First-principles data

Q: What does r2SCAN+rVV10 give for tetragonal ordered KLiTe0.5Se0.5 (#99)?
A: The cell volume per atom is 27 A^3/atom.

Q: What does r2SCAN+rVV10 give for trigonal MoPtCaO6 (#149)?
A: The cell volume per atom is 13 A^3/atom.

Q: What does r2SCAN meta-GGA give for InAu2Sb (Amm2)?
A: The cell volume per atom is 22 A^3/atom.

Task: estimate the r2SCAN meta-GGA result for cubic VCr4CuSe8 (#216).
Answer: cell volume per atom 21 A^3/atom